Calculated properties

Formula & Symmetry & System & Functional & Remark & Result \\
\hline
2H-moly disulfide & - & rhodium dopant on a molybdenum site & r²SCAN+rVV10 with HSE06 band edges & - & zero phonon line (hole capture at charge -1) 0.77 eV; relaxation energy (hole capture at charge -1) 0.14 eV; mean phonon energy (hole capture at charge -1) 23 meV; lower bound on the Huang Rhys factor (hole capture at charge -1) 6.1; classical barrier to nonradiative capture (hole capture at charge -1) 0.72 eV; emission peak if radiative (hole capture at charge -1) 0.63 eV \\
ErPrH2Cl4 & P-6m2, #187 & hydrogen self-interstitial & r²SCAN+rVV10 with HSE06 band edges & - & zero phonon line (hole capture at charge -1) 3.08 eV; mean phonon energy (hole capture at charge -1) 87 meV; emission peak if radiative (hole capture at charge -1) 2.01 eV; emission width at 300 K (hole capture at charge -1) 0.74 eV \\
PbRb2O3 & Pnma, #62 & aluminum dopant on a lead site & r²SCAN with HSE06 band edges & - & zero phonon line (hole capture at charge -1) 1.93 eV; relaxation energy (hole capture at charge -1) 0.84 eV; mean phonon energy (hole capture at charge -1) 29 meV; lower bound on the Huang Rhys factor (hole capture at charge -1) 28.7; classical barrier to nonradiative capture (hole capture at charge -1) 0.35 eV; emission peak if radiative (hole capture at charge -1) 1.09 eV \\
MgHgTe2 & I-42d & Te on Hg's site & r²SCAN+rVV10 with HSE06 band edges & further charges may be stable & zero phonon line (electron capture at charge +1) 1.10 eV; relaxation energy (electron capture at charge +1) 0.47 eV; mean phonon energy (electron capture at charge +1) 16 meV; lower bound on the Huang Rhys factor (electron capture at charge +1) 28.7; classical barrier to nonradiative capture (electron capture at charge +1) 0.21 eV; emission peak if radiative (electron capture at charge +1) 0.63 eV \\
KSb & P21/c & interstitial H & r²SCAN+rVV10 with HSE06 band edges & - & zero phonon line (electron capture at charge 0) 0.65 eV; relaxation energy (electron capture at charge 0) 0.82 eV \\
chalcopyrite CuBSe2 & - & boron-on-selenium antisite & r²SCAN with HSE06 band edges & further charges may be stable & zero phonon line (hole capture at charge -2) 1.68 eV; relaxation energy (hole capture at charge -2) 0.65 eV; mean phonon energy (hole capture at charge -2) 15 meV; lower bound on the Huang Rhys factor (hole capture at charge -2) 44.0; classical barrier to nonradiative capture (hole capture at charge -2) 0.41 eV; emission peak if radiative (hole capture at charge -2) 1.03 eV \\
wolframite-type zinc tungsten oxide & - & nitrogen dopant on an oxygen site, 4g site at (0.24, 0.12, 0.6) & r²SCAN with HSE06 band edges & further charges may be stable & zero phonon line (electron capture at charge 0) 2.69 eV; relaxation energy (electron capture at charge 0) 1.00 eV; mean phonon energy (electron capture at charge 0) 71 meV; lower bound on the Huang Rhys factor (electron capture at charge 0) 14.1; classical barrier to nonradiative capture (electron capture at charge 0) 0.70 eV; emission peak if radiative (electron capture at charge 0) 1.68 eV \\
alpha-quartz GeO2 & P3121 & Cr on Ge's site & r²SCAN with HSE06 band edges & - & zero phonon line (electron capture at charge +1) 2.90 eV \\
BaSi6ON8 & Imm2, #44 & potassium dopant on a barium site & r²SCAN with HSE06 band edges & further charges may be stable & zero phonon line (electron capture at charge 0) 4.54 eV; relaxation energy (electron capture at charge 0) 0.94 eV; mean phonon energy (electron capture at charge 0) 85 meV; lower bound on the Huang Rhys factor (electron capture at charge 0) 11.1; classical barrier to nonradiative capture (electron capture at charge 0) 3.47 eV; emission peak if radiative (electron capture at charge 0) 3.61 eV \\
Ba(ClO3)2·H2O & C2/c, #15 & hydrogen vacancy & r²SCAN with HSE06 band edges & - & zero phonon line (electron capture at charge 0) 4.09 eV; relaxation energy (electron capture at charge 0) 1.51 eV; mean phonon energy (electron capture at charge 0) 82 meV; classical barrier to nonradiative capture (electron capture at charge 0) 1.10 eV; emission peak if radiative (electron capture at charge 0) 2.58 eV; emission width at 300 K (electron capture at charge 0) 0.87 eV \\
anti-CdCl2-type Cs2O & R-3m & Ba on Cs's site & r²SCAN+rVV10 with HSE06 band edges & further charges may be stable & zero phonon line (hole capture at charge 0) 2.06 eV; relaxation energy (hole capture at charge 0) 0.55 eV; mean phonon energy (hole capture at charge 0) 21 meV; emission peak if radiative (hole capture at charge 0) 1.51 eV; emission width at 300 K (hole capture at charge 0) 0.41 eV \\
SiAs4Se8 & F-43m & As vacancy & r²SCAN+rVV10 with HSE06 band edges & further charges may be stable & zero phonon line (electron capture at charge -2) 0.51 eV; relaxation energy (electron capture at charge -2) 0.55 eV; mean phonon energy (electron capture at charge -2) 18 meV; lower bound on the Huang Rhys factor (electron capture at charge -2) 29.8; classical barrier to nonradiative capture (electron capture at charge -2) 0.00 eV \\
CdMgSe2 & P3m1, #156 & cadmium-on-selenium antisite, on the 1a site, fractional coordinates 0, 0, 0.63 & r²SCAN+rVV10 with HSE06 band edges & - & zero phonon line (hole capture at charge +1) 1.56 eV; relaxation energy (hole capture at charge +1) 0.53 eV; mean phonon energy (hole capture at charge +1) 14 meV; lower bound on the Huang Rhys factor (hole capture at charge +1) 38.2; classical barrier to nonradiative capture (hole capture at charge +1) 0.50 eV; emission peak if radiative (hole capture at charge +1) 1.03 eV \\
Si2(CN2)N2 & Aea2 & Al on C's site & r²SCAN with HSE06 band edges & - & zero phonon line (electron capture at charge 0) 3.42 eV; relaxation energy (electron capture at charge 0) 0.81 eV; mean phonon energy (electron capture at charge 0) 83 meV; classical barrier to nonradiative capture (electron capture at charge 0) 2.12 eV; emission peak if radiative (electron capture at charge 0) 2.61 eV; emission width at 300 K (electron capture at charge 0) 0.63 eV \\
YPSe3S & P-1 & S vacancy & r²SCAN+rVV10 with HSE06 band edges & further charges may be stable & zero phonon line (electron capture at charge +1) 1.37 eV; relaxation energy (electron capture at charge +1) 0.45 eV; emission peak if radiative (electron capture at charge +1) 0.92 eV; emission width at 300 K (electron capture at charge +1) 0.39 eV \\
α-aluminium trifluoride & R-3c, #167 & beryllium dopant on an aluminum site & DFT-HSE06 & further charges may be stable & zero phonon line (electron capture at charge 0) 8.67 eV; relaxation energy (electron capture at charge 0) 2.88 eV; mean phonon energy (electron capture at charge 0) 69 meV; lower bound on the Huang Rhys factor (electron capture at charge 0) 41.5; classical barrier to nonradiative capture (electron capture at charge 0) 2.91 eV; emission peak if radiative (electron capture at charge 0) 5.79 eV \\
MgSr2BaSi2O8 & P-3m1, #164 & oxygen vacancy, Wyckoff site 6i, x = 0.18, y = 0.82, z = 0.68 & r²SCAN with HSE06 band edges & further charges may be stable & zero phonon line (electron capture at charge +1) 3.50 eV; relaxation energy (electron capture at charge +1) 1.45 eV; mean phonon energy (electron capture at charge +1) 68 meV; lower bound on the Huang Rhys factor (electron capture at charge +1) 21.3; classical barrier to nonradiative capture (electron capture at charge +1) 0.72 eV; emission peak if radiative (electron capture at charge +1) 2.05 eV \\
LaTa3O9 & Pnma & interstitial O & r²SCAN with HSE06 band edges & - & zero phonon line (electron capture at charge +1) 3.19 eV; relaxation energy (electron capture at charge +1) 1.12 eV; mean phonon energy (electron capture at charge +1) 64 meV; lower bound on the Huang Rhys factor (electron capture at charge +1) 17.6; classical barrier to nonradiative capture (electron capture at charge +1) 0.95 eV; emission peak if radiative (electron capture at charge +1) 2.07 eV \\
CaBi2Ta2O9 & Cmc21 & Mn on Ta's site & r²SCAN with HSE06 band edges & further charges may be stable & zero phonon line (hole capture at charge -2) 2.60 eV; relaxation energy (hole capture at charge -2) 1.06 eV; mean phonon energy (hole capture at charge -2) 74 meV; lower bound on the Huang Rhys factor (hole capture at charge -2) 14.2; classical barrier to nonradiative capture (hole capture at charge -2) 0.56 eV; emission peak if radiative (hole capture at charge -2) 1.54 eV \\
zirconium(IV) molybdate (ZrMo2O8) & C2/m, #12 & cobalt dopant on a zirconium site & r²SCAN+rVV10 with HSE06 band edges & further charges may be stable & zero phonon line (hole capture at charge -2) 2.53 eV; relaxation energy (hole capture at charge -2) 0.61 eV; mean phonon energy (hole capture at charge -2) 83 meV; lower bound on the Huang Rhys factor (hole capture at charge -2) 7.4; classical barrier to nonradiative capture (hole capture at charge -2) 1.52 eV; emission peak if radiative (hole capture at charge -2) 1.92 eV \\
wakefieldite (yttrium vanadate) & - & silicon dopant on a vanadium site & r²SCAN with HSE06 band edges & further charges may be stable & zero phonon line (electron capture at charge 0) 2.94 eV; relaxation energy (electron capture at charge 0) 1.09 eV; mean phonon energy (electron capture at charge 0) 62 meV; lower bound on the Huang Rhys factor (electron capture at charge 0) 17.5; classical barrier to nonradiative capture (electron capture at charge 0) 0.79 eV; emission peak if radiative (electron capture at charge 0) 1.85 eV \\
GeSe2O6 & P2_1/c, #14 & nitrogen dopant on an oxygen site, Wyckoff position 4e at (0.28, 0.16, 0.98) & r²SCAN with HSE06 band edges & - & zero phonon line (electron capture at charge 0) 3.30 eV; relaxation energy (electron capture at charge 0) 1.13 eV; mean phonon energy (electron capture at charge 0) 60 meV; lower bound on the Huang Rhys factor (electron capture at charge 0) 18.7; classical barrier to nonradiative capture (electron capture at charge 0) 1.04 eV; emission peak if radiative (electron capture at charge 0) 2.17 eV \\
TiHf2S6 & C2/m, #12 & vanadium dopant on a hafnium site & r²SCAN+rVV10 with HSE06 band edges & - & zero phonon line (electron capture at charge 0) 0.75 eV; classical barrier to nonradiative capture (electron capture at charge 0) 0.01 eV \\
La5Li5Si4N12 & P-4b2, #117 & silicon vacancy & r²SCAN with HSE06 band edges & - & zero phonon line (electron capture at charge +2) 1.88 eV; relaxation energy (electron capture at charge +2) 0.71 eV; mean phonon energy (electron capture at charge +2) 89 meV; lower bound on the Huang Rhys factor (electron capture at charge +2) 8.1; classical barrier to nonradiative capture (electron capture at charge +2) 0.48 eV; emission peak if radiative (electron capture at charge +2) 1.17 eV \\
PdCuSbS3 & P2_12_12_1, #19 & hydrogen at an interstitial site & r²SCAN with HSE06 band edges & - & zero phonon line (hole capture at charge -1) 0.81 eV; relaxation energy (hole capture at charge -1) 0.18 eV; mean phonon energy (hole capture at charge -1) 58 meV; classical barrier to nonradiative capture (hole capture at charge -1) 0.57 eV; emission peak if radiative (hole capture at charge -1) 0.64 eV; emission width at 300 K (hole capture at charge -1) 0.27 eV \\
CaGeB2O6 & R-3, #148 & boron vacancy & r²SCAN with HSE06 band edges & - & zero phonon line (electron capture at charge +1) 3.48 eV; relaxation energy (electron capture at charge +1) 2.78 eV; mean phonon energy (electron capture at charge +1) 54 meV; lower bound on the Huang Rhys factor (electron capture at charge +1) 51.5; classical barrier to nonradiative capture (electron capture at charge +1) 0.04 eV \\
Ga4SnO7 & Pmn21 & In on Sn's site & r²SCAN with HSE06 band edges & - & zero phonon line (hole capture at charge -1) 2.16 eV; relaxation energy (hole capture at charge -1) 1.01 eV; mean phonon energy (hole capture at charge -1) 43 meV; lower bound on the Huang Rhys factor (hole capture at charge -1) 23.2; classical barrier to nonradiative capture (hole capture at charge -1) 0.33 eV; emission peak if radiative (hole capture at charge -1) 1.15 eV \\
Ge3SiO8 & P3_221, #154 & chlorine dopant on an oxygen site, 6c site (0.19, 0.55, 0.92) & r²SCAN with HSE06 band edges & further charges may be stable & zero phonon line (hole capture at charge -1) 4.24 eV; relaxation energy (hole capture at charge -1) 1.76 eV; mean phonon energy (hole capture at charge -1) 51 meV; classical barrier to nonradiative capture (hole capture at charge -1) 0.88 eV; emission peak if radiative (hole capture at charge -1) 2.48 eV; emission width at 300 K (hole capture at charge -1) 0.81 eV \\
ZnMgTe2 & P-4m2, #115 & magnesium vacancy & r²SCAN+rVV10 with HSE06 band edges & further charges may be stable & zero phonon line (electron capture at charge -1) 1.42 eV; relaxation energy (electron capture at charge -1) 0.33 eV; mean phonon energy (electron capture at charge -1) 19 meV; lower bound on the Huang Rhys factor (electron capture at charge -1) 17.3; classical barrier to nonradiative capture (electron capture at charge -1) 0.89 eV; emission peak if radiative (electron capture at charge -1) 1.09 eV \\
lapieite (NiCuSbS3) & - & nickel-on-antimony antisite & r²SCAN with HSE06 band edges & further charges may be stable & zero phonon line (electron capture at charge 0) 0.74 eV; relaxation energy (electron capture at charge 0) 0.23 eV; mean phonon energy (electron capture at charge 0) 27 meV; lower bound on the Huang Rhys factor (electron capture at charge 0) 8.2; classical barrier to nonradiative capture (electron capture at charge 0) 0.30 eV; emission peak if radiative (electron capture at charge 0) 0.52 eV \\
C21H14BrClN2 & P-1, #2 & oxygen dopant on a chlorine site & r²SCAN+rVV10 with HSE06 band edges & - & zero phonon line (hole capture at charge -1) 2.20 eV; relaxation energy (hole capture at charge -1) 0.18 eV; mean phonon energy (hole capture at charge -1) 85 meV; emission peak if radiative (hole capture at charge -1) 2.01 eV; emission width at 300 K (hole capture at charge -1) 0.31 eV \\
bismuth tetrathiophosphate (BiPS4) & Ibca, #73 & iron dopant on a bismuth site, Wyckoff position 8e at (0, 0.25, 0.11) & r²SCAN+rVV10 with HSE06 band edges & further charges may be stable & zero phonon line (hole capture at charge -1) 1.35 eV; relaxation energy (hole capture at charge -1) 0.41 eV; mean phonon energy (hole capture at charge -1) 35 meV; lower bound on the Huang Rhys factor (hole capture at charge -1) 11.8; classical barrier to nonradiative capture (hole capture at charge -1) 0.54 eV; emission peak if radiative (hole capture at charge -1) 0.94 eV \\